orthorhombic Mn2Ni3Ir3 (Pmmm, orthorhombic), 193Ir nuclear gamma resonance (NGR) spectrum
functional: r²SCAN
average Mössbauer isomer shift (IS) referenced to iridium metal: 0.82 mm/s

monoclinic CuBSeS (Cc, monoclinic)
functional: r²SCAN
splitting of the top two valence bands: 0.31 eV

monoclinic Ba3Mn2V4O14F2 (C2/m, monoclinic)
functional: r²SCAN+U
magnetic moment: 0.00 μB/atom

monoclinic Ca2MnN3 (C2/c, monoclinic)
functional: r²SCAN
me*: 1.60 m₀

LaCoIr (Imma), at 20 GPa
functional: r²SCAN
lowest zone-center optical phonon frequency (negative if imaginary): 69.09 1/cm

CoFeCrO4 (Imma)
functional: r²SCAN+U
vibrational free energy F_vib at T = 50 K: 70 meV per atom
vibrational free energy F_vib at T = 100 K: 69 meV per atom
vibrational free energy F_vib at T = 200 K: 63 meV per atom
vibrational free energy F_vib at T = 298 K: 49 meV per atom
vibrational free energy F_vib at T = 600 K: -27 meV per atom
vibrational free energy F_vib at T = 1000 K: -184 meV per atom

monoclinic MoTe2 (C2/m, monoclinic)
functional: r²SCAN+rVV10
second-order elastic constant C44: 46.5 GPa
second-order elastic constant C55: 10.5 GPa
second-order elastic constant C66: 19.2 GPa
second-order elastic constant C15: -0.4 GPa
second-order elastic constant C25: 0.1 GPa
second-order elastic constant C35: -26.7 GPa

orthorhombic MnFe3B2 (Fdd2, orthorhombic)
functional: r²SCAN
calculated band gap: 0.00 eV

tetragonal Ta5Cr4Ru (P4/mmm, tetragonal)
functional: r²SCAN
g(EF): 0.58 per eV per atom

ScRh2Ge2 (I4/mmm)
functional: r²SCAN
CIELAB lightness L*: 76
a*: 3
yellowness (b*): 4
C*: 5

orthorhombic NbPdTe5 (Cmcm, orthorhombic)
functional: vdW-DF-cx
volume: 27.0 A^3/atom

orthorhombic BaCu3O4 (Cmmm, orthorhombic), under biaxial strain of +3% in the (010) plane, other dimensions fixed
functional: r²SCAN
lowest zone-center optical phonon frequency (negative if imaginary): 90.40 1/cm

CsNaPo (P4/nmm), (100) surface, 10.7 Å film
functional: HSE06
surface ionization potential: 3.92 eV

rhombohedral LaWN3, negative charge carriers (e⁻)
functional: HSE06 + spin-orbit coupling
maximum S²σ/τ at 300 K: 17 ×10¹⁰ W/(m K² s)
maximum S²σ/τ at 600 K: 41 ×10¹⁰ W/(m K² s)
maximum S²σ/τ at 900 K: 68 ×10¹⁰ W/(m K² s)

monoclinic La2HBr3 (C2/m, monoclinic)
functional: r²SCAN+rVV10
magnetic moment: 0.00 μB/atom

tetragonal Li6CuO4 (P4_2/nmc, tetragonal)
functional: r²SCAN
volume: 8.8 A^3/atom

normal spinel Mg2TiO4 (Fd-3m), interstitial O
functional: HSE06
(+2/+1) thermodynamic transition level above the valence band edge: 0.58 eV
(+2/+1) thermodynamic transition level below the conduction band edge: 5.72 eV
(+1/0) thermodynamic transition level above the valence band edge: 1.29 eV
(+1/0) thermodynamic transition level below the conduction band edge: 5.01 eV
(0/-2) thermodynamic transition level above the valence band edge: 3.79 eV
(0/-2) thermodynamic transition level below the conduction band edge: 2.51 eV

MgAl2O4 (Imma)
functional: r²SCAN
shear modulus G: 131 GPa
elastic modulus (E): 325 GPa
experiment: MgAl2O4 (spinel, Fd-3m): shear modulus 108.5 GPa (298 K), Young's modulus 238 GPa (ceramic, 5% porosity)

orthorhombic Y11Mg9Co4 (Cmmm, orthorhombic)
functional: r²SCAN
heat of formation: -0.10 eV per atom

orthorhombic Mg2ZnP2 (Ibca, orthorhombic)
functional: r²SCAN
volume: 20.4 A^3/atom

orthorhombic IrAu2Zn8 (Immm, orthorhombic)
functional: r²SCAN
ħω_p (intraband, unscreened): 5.57 eV
unscreened plasma energy (minimum over polarisation directions): 4.11 eV
energy of the lowest-lying plasmon: 12.92 eV
plasmonic quality factor −ε1/ε2 at 633 nm: 0.51
solar absorptance of an opaque sample: 33 %
luminous transmittance T_lum for a 10 nm thin film: 26 %

Ag8GeS6 (Pna21)
functional: r²SCAN
mean atoms-in-molecules (AIM) charge on Ag: 0.40 e
mean atoms-in-molecules (AIM) charge on Ge: 1.43 e
mean atoms-in-molecules (AIM) charge on S: -0.77 e

tetragonal AgIn5Se4S4 (P-42m, tetragonal)
functional: r²SCAN + spin-orbit coupling
spin-splitting energy ΔE (VB): 0.00 meV
conduction-electron spin splitting: 0.00 meV

Mg2Zn3STe4 (R3m), +1.5% biaxial strain in the (11-20) plane, other dimensions held
functional: PBEsol
remark: without LO-TO splitting
highest optical phonon frequency at Γ: 340 1/cm